DFT results

When Sr₃SnS₄ (strontium tin sulfide) in R3̄m is calculated with HSE06, the highest vibration at Γ, without the longitudinal shift, in HSE06 is 273 cm⁻¹, the strength of the strongest infrared line in HSE06 is 1173 km/mol per formula unit, the strength per volume of all the infrared lines in HSE06 is 17.36 km/mol per Å³ and the share of the strongest infrared line in the strength of all, in HSE06 is 31 %.